We ran GGA-PBEsol on Ti3Pt2NiGe3 (Imm2) and found that its cell volume V (Z = 2) is 295.5 Å³ and its volume per atom is 16.42 Å³. When TiSiO4 (Cmmm) is calculated with GGA-PBEsol, the volume of the unit cell is 110.1 Å³ and the number of atoms in the cell is 12. When TaV2Rh3Ni6 (C2/m) is calculated with r²SCAN, the unit cell volume is 292.0 Å³ and the number of formula units Z is 2. We ran GGA-PBEsol on Au8Ag3Al2 (Cmmm) and found that its unit cell volume (Z = 2) is 464.9 Å³ and its volume per atom is 17.88 Å³. We ran SevenNet-0+D3(BJ) (machine-learned potential) on ZnSc2ZrN4 (I-4) and found that its cell volume is 227.6 Å³ and its number of atoms in the cell is 16. We ran PET-OMat-S (machine-learned potential) on Ge4Sn3Se2Te5 (R3m) and found that its unit cell volume (hexagonal axes) is 1223 Å³, its number of formula units Z is 3 and its volume per atom is 29.11 Å³. When W2Ru5Cu (Amm2) is calculated with GGA-PBEsol, the unit cell volume (Z = 2) is 218.3 Å³. We ran GGA-PBE on Pt2In3 (P-3m1) and found that its unit cell volume (Z = 1) is 103.8 Å³. We ran r2SCAN+rVV10 on HfMoN2 (P-3m1) and found that its unit cell volume is 43.34 Å³ and its number of formula units Z is 1. We ran GGA-PBEsol on In3Al3PSb5 (Pm) and found that its cell volume (12 atoms) is 361.2 Å³. We ran GGA-PBEsol on Ru2SnSeS2 (Pc) and found that its unit cell volume is 208.9 Å³, its number of atoms in the cell is 12 and its volume per atom is 17.41 Å³. We ran r²SCAN on Ga3BP2Sb2 (Cm) and found that its conventional cell volume is 348.5 Å³ and its number of atoms in the cell is 16. We ran r2SCAN+D3(BJ) on Cu3CS4 (I-42m) and found that its volume of the conventional unit cell (Z = 2) is 241.3 Å³ and its volume per atom is 15.08 Å³. We ran r²SCAN on Mg3TeO6 (P21/c) and found that its unit cell volume (Z = 2) is 206.8 Å³. When cubic NbN is calculated with revPBE, the volume of the unit cell is 87.28 Å³ and the number of formula units Z is 4. We ran r²SCAN on SmMgAu2 (Fm-3m) and found that its unit cell volume is 340.6 Å³ and its number of formula units Z is 4.